- Pb2CdS2Se (P-3m1): PBEsol lowest optical phonon frequency at Γ (imaginary shown as negative) 50.54 cm^-1, coefficient of linear expansion at 300 K averaged over the three principal axes 18.84 ppm/°C, α_⊥c(300 K) 15.90 ppm/°C, linear thermal expansion coefficient parallel to the c axis at 300 K 24.71 ppm/°C, Grüneisen parameter at 300 K 2.216, Cp (300 K) 150.84 J/(mol K)
- rock-salt ScSb (Fm-3m): PET-OMAD-S (machine-learned potential) coefficient of linear expansion at 300 K averaged over the three principal axes 13.47 ppm/°C, Grüneisen parameter at 300 K 1.702, Cp (300 K) 48.46 J/(mol K), entropy at 298.15 K 71.40 J/(mol K)
- monoclinic NaSi3BO8 (C2), element: Na: a learned potential, harmonic, at constant volume, on a structure that the potential relaxed and DFT didn't harmonic heat capacity at 298 K by a learned potential 188 J/(mol K)
- monoclinic BiI (P2_1/m): PET-MAD, harmonic (on a structure that the potential relaxed and DFT didn't) edge ratio ν_high/ν_low of the lowest-lying vibrational band gap predicted by an ML potential (1 for a gapless spectrum) 1, zero-point energy from a machine-learned potential 12.8 meV per atom, vibrational contribution to the entropy at T = 298 K (ML potential) 113.4 J/(mol K), harmonic heat capacity at 298 K by a learned potential 49.4 J/(mol K) [measured: BiI (C2/m): standard entropy 29.5 cal/(mol K) (298 K)]
- orthorhombic Th3SiC (Cmcm): PET-OMat, quasi-harmonic to first order, at constant pressure (on a structure that the potential relaxed and DFT didn't) constant-pressure heat capacity at 300 K from a machine-learning potential 117.5 J/(mol K)
- Cs2SnI6 double perovskite: PBEsol, harmonic maximum phonon frequency (PBEsol) 172 cm^-1, most negative imaginary-mode wavenumber calculated with the PBEsol functional (0 if none) 0 cm^-1, lowest ω_opt(Γ) (PBEsol, negative if imaginary) 5 cm^-1, constant-volume heat capacity at 298 K (PBEsol, harmonic approximation) 222.3 J/(mol K), average Cs vibrational frequency (PBEsol) 37 cm^-1, 1D u_rms (Cs, 298 K, PBEsol) 0.233 Å
- face-centered cubic Ir: PBEsol coefficient of linear expansion at 300 K averaged over the three principal axes 6.065 ppm/°C, Grüneisen parameter at 300 K 2.436, Cp (300 K) 24.87 J/(mol K), entropy at 298.15 K 35.00 J/(mol K) [measured: linear thermal expansion coefficient 6.5 10⁻⁶/K (273 to 373 K), Grüneisen parameter 1.97, heat capacity 25 J/(mol K) (fcc, 298 K), standard entropy 8.48 cal/(mol K) (fcc, 298 K)]
- Rh2Sb (Pnma), element: Sb: r2SCAN, harmonic, at constant volume molar heat capacity at constant volume at 298 K (harmonic, r²SCAN) 71.4 J/(mol K)
- cubic Hf3Pt3Sb4 (I-43d), element: Sb: a learned potential, harmonic, on a structure that the potential relaxed and DFT didn't edge ratio ν_high/ν_low of the lowest-lying vibrational band gap predicted by an ML potential (1 for a gapless spectrum) 1, zero-point energy from a machine-learned potential 23.8 meV per atom, vibrational contribution to the entropy at T = 298 K (ML potential) 395 J/(mol K), centroid of the Sb partial VDOS from a machine-learned force field (MLFF) 150 cm^-1, MLIP-predicted per-axis RMS thermal displacement of Sb atoms at 298 K 0.070 Å
- orthorhombic RhTeBr (Pnma): a learned potential, quasi-harmonic to first order, at constant pressure, on a structure that the potential relaxed and DFT didn't constant-pressure heat capacity at 300 K from a machine-learning potential 72.3 J/(mol K)
- LiSc(CN2)2 (P2/m): PBEsol, harmonic PBEsol first phonon gap edge ratio (upper/lower, 1 if gapless) 1.13, phonon zero-point energy (ZPE) with the PBEsol functional 103.8 meV per atom, S_vib (298 K, PBEsol) 132.8 J/(mol K), constant-volume heat capacity at 298 K (PBEsol, harmonic approximation) 133.6 J/(mol K)
- cubic NiAsS (P2_13): PET-OMAD-S (machine-learned potential) lowest optical phonon frequency at Γ (imaginary shown as negative) 110.7 cm^-1, coefficient of linear expansion at 300 K averaged over the three principal axes 9.958 ppm/°C, Grüneisen parameter at 300 K 1.401, Cp (300 K) 68.70 J/(mol K), entropy at 298.15 K 80.07 J/(mol K)